Formula; Space group; Theory; Remark; Result
SrRh4Bi12; Im-3, #204; r²SCAN+rVV10; -; unit-cell volume (34 atoms) 923.4 Å³
orthorhombic silicon disulfide; -; r²SCAN; -; unit-cell volume (Z = 4) 318.6 Å³
Tl4Hg3O4; P2/m, #10; r²SCAN; -; "unit-cell volume 261.0 Å³; number of formula units Z 1"
cubic CsSnI3; Pm-3m; PBE+SOC; -; unit-cell volume (5 atoms) 251.0 Å³
Ag4Zn2Si2Se3S5; P1, #1; PET-OMAD-S (machine-learned potential); -; unit-cell volume (16 atoms) 342.5 Å³
Fe2MnPd; Fm-3m, #225; r²SCAN; doubtful; unit-cell volume (16 atoms) 214.8 Å³
Fe4CoSiB2; I4/mcm, #140; r²SCAN; -; unit-cell volume (32 atoms) 309.8 Å³
SrMgZnGa2; I-4m2; HSE; -; "unit-cell volume 224.9 Å³; number of atoms in the cell 10"
Ca2Nb4IrPt3; Amm2, #38; HSE; doubtful: it relaxed to a cell whose proportions differ from the given one's by over 8%; unit-cell volume (Z = 2) 419.8 Å³
MgCuSe2; Pmn21; GGA-PBEsol; -; "unit-cell volume 182.9 Å³; number of atoms in the cell 8"
PtCu2; C2/m; MACE-MPA-0 (machine-learned potential); -; "unit-cell volume 160.3 Å³; number of atoms in the cell 12"
Rb4BeP2; R-3m, #166; PET-MAD-S 1.6 (machine-learned potential); -; "unit-cell volume (hexagonal axes) 752.5 Å³; number of atoms in the cell 21"
zirconium orthosilicate (ZrSiO4); C2, #5; GGA-PBE; -; "unit-cell volume (Z = 4) 571.2 Å³; volume per atom 23.80 Å³"
Sr3Pd20Ge6; Fm-3m, #225; r²SCAN; -; "unit-cell volume 1974 Å³; number of atoms in the cell 116"
CuHfSnO5; Cmc2_1, #36; r²SCAN+rVV10; -; "unit-cell volume 696.3 Å³; number of formula units Z 8"
ordered Ga0.5Al0.5As; P3m1, #156; GGA-PBE; -; "unit-cell volume (4 atoms) 95.15 Å³; volume per atom 23.79 Å³"
PaCBr; P4/nmm, #129; r²SCAN+D4; -; unit-cell volume (6 atoms) 126.8 Å³
TiGeO4; Cmmm; r²SCAN+rVV10; -; "unit-cell volume 117.8 Å³; number of formula units Z 2"
Cd2Zn6S7Se; Cm, #8; PBEsol+D3(BJ); -; "unit-cell volume 662.1 Å³; number of formula units Z 2"
LaIrAl2; R3m, #160; MACE-MPA-0 (machine-learned potential); -; "unit-cell volume (hexagonal axes) 262.7 Å³; number of atoms in the cell 12; volume per atom 21.89 Å³"
Li2RaGeSe4; I-42m, #121; PET-MAD-S 1.6 (machine-learned potential); -; unit-cell volume (16 atoms) 439.0 Å³
ZnBe4Te5; I-4m2, #119; r²SCAN+rVV10; -; "unit-cell volume 469.8 Å³; number of formula units Z 2"
MoFe4; I4/mmm; GGA-PBEsol; -; "unit-cell volume 118.1 Å³; number of formula units Z 2"
YFe2SiP; I4mm, #107; HSE; -; unit-cell volume (Z = 2) 139.2 Å³
Zn2In2O5; R3m; r²SCAN; -; "unit-cell volume (hexagonal axes, 27 atoms) 348.0 Å³; volume per atom 12.89 Å³"
Y3GeS2; P-3m1; r²SCAN+rVV10; -; "unit-cell volume (Z = 1) 135.5 Å³; volume per atom 22.58 Å³"
Sr3In3Al; Imm2, #44; r²SCAN+rVV10; -; unit-cell volume (Z = 2) 450.2 Å³
CuAs2O6; C2/m; r²SCAN; -; "unit-cell volume 178.7 Å³; number of formula units Z 2"
weberite-type La3NbO7; Pnma, #62; r²SCAN; -; "unit-cell volume 666.1 Å³; number of atoms in the cell 44"
BaLiP; P6_3/mmc, #194; SCAN+rVV10; -; "unit-cell volume 151.7 Å³; number of atoms in the cell 6; volume per atom 25.29 Å³"
WMoSe2Te2; P-6m2, #187; PBE+D3(BJ); -; "unit-cell volume 131.2 Å³; number of atoms in the cell 6"
rock-salt ZnO; Fm-3m; r²SCAN; -; "unit-cell volume 78.18 Å³; number of atoms in the cell 8"